Simulation summary

BaAg2SiTeS3 [Cm] by r2SCAN+rVV10 → energy above the ground-state hull 87 meV atom⁻¹, cohesive energy 4.07 eV atom⁻¹, mass density 5.06 g/cm3, formation energy per atom including spin-orbit coupling -0.929 eV atom⁻¹